Simulation summary

TaV3Pt4 in I4/mmm / PET-OMAD-S (machine-learned potential) / bulk modulus B_0: 247 GPa
YMn₃Ga₉ in C2/m, no. 12 / SevenNet-0 (machine-learned potential) / bulk modulus B_0: 86 GPa
VRh3Al2 in P4/mmm / r²SCAN / bulk modulus B_0: 215 GPa
CaPd₂Al₉ in I4₁/amd, no. 141 / r²SCAN / bulk modulus B_0: 96 GPa
Sn5SbTe4 in I4/m / r²SCAN+rVV10 / bulk modulus B_0: 48 GPa
LiYPdGe₂ in I-4m2, no. 119 / r²SCAN / bulk modulus B_0: 95 GPa
Sr₂Ag₄Sb₃As in P-4m2, no. 115 / r²SCAN+rVV10 / bulk modulus B_0: 64 GPa
K₂Ti(IO₃)₆ in R-3, no. 148 / r²SCAN / bulk modulus B_0: 28 GPa